Formula  Space group  Theory  Width of hyperbolic range [eV]  Mean interband ε2 from 800 to 2500 nm
LaRh3  P63/mmc  r²SCAN  0.00  51
GaIn3Pt2Sc2  Cm, #8  r²SCAN  0.00  29
Zr4PdAs  P4/mcc  r²SCAN  0.00  48
GaCuSr  P-62m, #189  r²SCAN  0.00  33
AuCu6Ge  P-6m2, #187  r²SCAN  0.00  65
Ga2PtRh3  P2/m, #10  r²SCAN  0.00  46
LaPdAuSn2  P21/m  r²SCAN  0.00  24
IrSr2N  I-42d, #122  r²SCAN+rVV10  0.00  15
Ag4InGa  C2/m  r²SCAN  0.00  30
AuGaTe4  C2/m  r²SCAN+rVV10  0.00  47
PtPd4Ti  C2/m, #12  r²SCAN  0.00  55
Y2Pd7Al12  P-6  r²SCAN  0.00  40
Pt6La2Sb  C2/m, #12  r²SCAN  0.00  40
AlAg4La  Cmmm, #65  r²SCAN  0.00  41
PdPtTe3  R-3  r²SCAN+rVV10  0.00  38
AlGa3Au4Ba2  P-4m2, #115  r²SCAN  0.00  35